Computed values

Within r2SCAN+U, HfTaMoO6 in P-31c is found to have a Hf 5d orbital occupancy per atom of 1.7, a VBM-referenced center of mass of the occupied Hf 5d partial DOS of -4.33 eV, a Ta 5d orbital occupancy per atom of 2.3, a VBM-referenced center of mass of the occupied Ta 5d partial DOS of -4.78 eV, a Mo 4d orbital occupancy per atom of 4.0 and a VBM-referenced center of mass of the occupied Mo 4d partial DOS of -2.35 eV.